Simulation summary

## cubic TiNbWIr (F-43m)
DFT-r2SCAN results
energy above hull: 81 meV/atom
cohesive energy: 7.01 eV/atom
states at Fermi level: 0.30 per eV per atom
unenhanced Sommerfeld coefficient: 2.84 mJ/(mol K²)
density: 13.57 g/cm³
formation energy with spin-orbit coupling: -0.449 eV/atom